DFT results

compound; symmetry; method; remark; result
Cr2Ga; I4/mmm; HSE06; -; unit cell volume (6 atoms) 72.97 Å³
Sc4FeGa; C2/c; r2SCAN; -; "unit-cell volume 492.6 Å³; number of atoms in the cell 24"
Mg2SeS; R-3m; r2SCAN; -; "unit cell volume (hexagonal axes) 228.4 Å³; number of formula units Z 3; volume per atom 19.03 Å³"
gadolinium niobate; I41/amd; SOGGA; -; "volume of the conventional unit cell 353.3 Å³; number of atoms in the cell 24"
YSc2In2N5; R3m; r2SCAN; -; "unit-cell volume (hexagonal axes) 377.3 Å³; number of atoms in the cell 30; volume per atom 12.58 Å³"
B3N2As; R32; GFN1-xTB (tight binding); doubtful: it relaxed to a cell whose proportions differ from the given one's by over 8%; "cell volume (hexagonal axes) 433.2 Å³; number of atoms in the cell 36; volume per atom 12.03 Å³"
CuCa2GaTe4; I-42m; vdW-DF-cx; -; "volume of the unit cell 551.5 Å³; number of formula units Z 2; volume per atom 34.47 Å³"
In3NpBr6; P21/c; r2SCAN+U; -; "cell volume 739.6 Å³; number of atoms in the cell 20"
defect chalcopyrite CdAl2S4; I-4; HSE06; -; "unit-cell volume 322.8 Å³; number of formula units Z 2; volume per atom 23.06 Å³"
Ra5Hg3Sb; Cmmm; r2SCAN+D4; -; "unit cell volume (36 atoms) 1549 Å³; volume per atom 43.03 Å³"
Cd4GaSbTe4; R3m; r2SCAN+D3; -; "cell volume (hexagonal axes) 999.0 Å³; number of atoms in the cell 30; volume per atom 33.30 Å³"
CSi3; R3m; PBEsol; -; "unit cell volume (hexagonal axes) 342.3 Å³; number of atoms in the cell 24"
HfPtPdAg; I-4m2; r2SCAN+rVV10; -; "volume of the conventional unit cell 130.4 Å³; number of formula units Z 2; volume per atom 16.30 Å³"
fcc iridium; -; LDA; -; "conventional cell volume 55.16 Å³; number of atoms in the cell 4"
Mg3Cu3Bi4; P-43m; PBE; -; "unit-cell volume 274.8 Å³; number of atoms in the cell 10"
mercuric oxide; F-43m; WC; -; "unit cell volume 141.7 Å³; number of formula units Z 4"
Ti4Rh3; I4/mmm; r2SCAN; -; "conventional cell volume 209.7 Å³; number of atoms in the cell 14"
Mg2La2Cu2Si3Ge; C2; PET-MAD-S 1.6 (machine-learned potential); -; "unit-cell volume 386.1 Å³; number of formula units Z 2"
U2CoC2; I4/mmm; PBEsol; -; "unit cell volume 133.7 Å³; number of formula units Z 2"
Na4Li2PSb; Amm2; HSE12s; -; "volume of the unit cell 382.8 Å³; number of formula units Z 2"
K2AuP; Cmcm; r2SCAN+rVV10; -; "cell volume (16 atoms) 435.8 Å³; volume per atom 27.24 Å³"
TiNiCo4; F-43m; MACE-MPA-0 (machine-learned potential); -; "conventional cell volume (24 atoms) 287.8 Å³; volume per atom 11.99 Å³"
w-aluminum nitride; -; LDA; -; cell volume (4 atoms) 41.08 Å³
Ag3HfS4; P-43m; r2SCAN+rVV10; -; "unit cell volume 220.8 Å³; number of atoms in the cell 8"
dicobalt boride; I4/mcm; PBE; -; "conventional cell volume (Z = 4) 104.5 Å³; volume per atom 8.710 Å³"
TiNi2Si6; P-3m1; MACE-MPA-0 (machine-learned potential); -; volume of the conventional unit cell (9 atoms) 130.4 Å³
ordered Sc0.5Al0.5N; R-3m; PBEsol; -; volume of the conventional unit cell (hexagonal axes, 12 atoms) 117.1 Å³
Hf2Ta3Si4; P21/c; PET-MAD-S 1.6 (machine-learned potential); -; volume of the conventional unit cell (Z = 2) 291.5 Å³
delafossite silver gallium oxide; R-3m; PBEsol+D3(BJ); -; unit cell volume (hexagonal axes, 12 atoms) 140.1 Å³
dicobalt carbide; Pnnm; PET-OMAD-S (machine-learned potential); -; "unit cell volume 52.58 Å³; number of formula units Z 2"
La2YScO6; R3; PBE; -; "unit cell volume (hexagonal axes) 446.9 Å³; number of atoms in the cell 30"
Sr2GeSiAs4; I-4; r2SCAN+rVV10; -; "volume of the unit cell 410.2 Å³; number of formula units Z 2"